DFT results

Al₈In₃SbP₁₂ (#1) by HSE06 with spin-orbit coupling → spin–orbit lowering of the HSE06 gap Eg 0.00 eV